{"compound": "L10 NiFe", "method": "CHGNet 0.3.0 (machine-learned potential)", "unit cell volume [Å³]": 22.38, "number of formula units Z": 1}
{"compound": "TcBe₃", "space_group": "P6₃/mmc", "method": "GGA-PBE", "conventional cell volume (8 atoms) [Å³]": 76.80}